| Crystal | Symmetry | Method | Elastic modulus c11 [GPa] | Elastic modulus c12 [GPa] | Elastic modulus c13 [GPa] | Elastic modulus c33 [GPa] | Elastic modulus c44 [GPa] |
|---|---|---|---|---|---|---|---|
| Zr5Si3P | P63/mcm, No. 193 | r2SCAN | 290 | 73.4 | 81.6 | 202 | 92.5 |